crystal, symmetry, method, largest atomic moment [μB], magnetisation [T], size of the spin polarisation at Fermi level [%], lead of parallel spins over the best other order [meV per magnetic atom]
Fe2Pd, #123, r2SCAN, 3.33, 1.86, 59, 48